DFT results

compound, symmetry, functional, conventional cell volume (hexagonal axes) [Å³], number of formula units Z, volume per atom [Å³]
B₂PSb, "R3m, no. 160", MS-PBEl, 179.2, 3, 14.94